Calculated properties

We ran r2SCAN+rVV10 on a (100)-oriented B1 lead(II) sulfide surface and found that its surface electron affinity χ from a semilocal functional is 3.67 eV and its surface ionization energy (IE) calculated with a semilocal XC functional is 4.11 eV. Experimentally, PbS (Fm-3m) has a surface electron affinity of 4.6 eV (300 K) and a surface ionisation energy of 5 eV (photoemission threshold).
We ran r2SCAN+rVV10 on the (0001) surface of As2Te2Se (space group R-3m) and found that its surface electron affinity χ from a semilocal functional is 4.26 eV and its surface ionization energy (IE) calculated with a semilocal XC functional is 4.77 eV.
We ran r2SCAN+rVV10 on a (001)-oriented AgAl3As2Te2 surface (space group P-4m2) and found that its surface electron affinity χ from a semilocal functional is 3.35 eV and its surface ionization energy (IE) calculated with a semilocal XC functional is 4.41 eV.
We ran r2SCAN+rVV10 on the (21-1) surface of BiSc2SbO8 (space group P2/c) (remark: about 2.1 eV less on a face of like energy) and found that its surface electron affinity χ from a semilocal functional is 5.77 eV and its surface ionization energy (IE) calculated with a semilocal XC functional is 7.86 eV.
When the (10-1) surface of InGa3N4 (space group Cm) is calculated with r2SCAN+rVV10 (remark: from the mean of two faces 1.0 eV apart), the surface electron affinity χ from a semilocal functional is 4.28 eV and the surface ionization energy (IE) calculated with a semilocal XC functional is 5.66 eV.
When a (110)-oriented zinc-blende GeSi surface is calculated with r2SCAN meta-GGA, the surface electron affinity χ from a semilocal functional is 4.22 eV and the surface ionization energy (IE) calculated with a semilocal XC functional is 5.00 eV.
We ran r2SCAN+rVV10 on a (010)-oriented surface of stibioclaudetite (SbAsO3) and found that its surface electron affinity χ from a semilocal functional is 2.09 eV and its surface ionization energy (IE) calculated with a semilocal XC functional is 5.85 eV.